DFT results

* Cd(NH3)F2 (Cm): r2SCAN+D4 computed energy gap 3.72 eV